Compound	Symmetry	Theory	Result
tetragonal TiIrCu$_2$	P4/mmm	PET-OMat-S (machine-learned potential)	unit-cell volume 53.78 Å³; number of atoms in the cell 4
Mn2Co6H	Fm-3m	r2SCAN	cell volume 382.0 Å³; number of atoms in the cell 36; volume per atom 10.61 Å³